Calculated properties

Formula  Space group  System  Method  Mean lattice thermal conductivity κ_L at 600 K (BTE, machine learning potential) [W m-1 K-1]  Lattice thermal conductivity (LTC) along the highest-LTC direction, MLFF-based BTE, 600 K [W m-1 K-1]  LTC in the most thermally resistive direction at 600 K from the phonon Boltzmann equation with MLIP force constants [W m-1 K-1]  max-to-min anisotropy ratio of the phonon thermal conductivity at 600 K from BTE calculations with a machine-learned force field  Directionally averaged lattice thermal conductivity κ_L of the isotopically pure crystal at 600 K from the phonon BTE with an ML potential [W m-1 K-1]  avg. phonon linewidth/frequency (600 K, BTE, ML potential) [%]
Al2SiO5  I41/amd  temperature: 600  Boltzmann equation in PET-MAD, on a structure that the potential relaxed and DFT didn't  8.40  10.32  4.56  2.26  8.41  4.15